Simulation summary

Compound, Symmetry, Functional, Width of hyperbolic range [eV], Mean interband ε2 from 800 to 2500 nm
hexagonal PdIn6Ge2, P-62m, r2SCAN, 0.00, 85
tetragonal Pd12Cu3Ag, P4/mmm, r2SCAN, 0.00, 35
Cu7Ag, P-1, r2SCAN, 0.00, 1.5
orthorhombic LaNi5P2, Immm, r2SCAN, 0.00, 34
Na3Hg2, P42/mnm, r2SCAN, 0.00, 28
Ca2Pd2Au5In, P4/mbm, r2SCAN, 0.00, 47
In5SnBi2, Pbam, r2SCAN+rVV10, 0.00, 86
monoclinic Ca2AuGe, P2_1/m, r2SCAN, 0.28, 17
tetragonal Ni5SnS2, I4/mmm, r2SCAN+rVV10, 0.00, 34
W2Rh9Cu, P4/mmm, r2SCAN, 0.00, 66
monoclinic Y2NiIr, P2_1/m, r2SCAN, 0.00, 30
orthorhombic Mg7Pd2In2, Immm, r2SCAN, 0.00, 36
tetragonal Er2Mg2Ru, I4/mmm, r2SCAN, 0.00, 26
rhombohedral Zr6Ti12O, R-3m, r2SCAN, 0.00, 47
monoclinic Sr2IrZn2, C2/m, r2SCAN, 0.00, 25
tetragonal Rh5CuZn2B2, P4/mbm, r2SCAN, 0.00, 36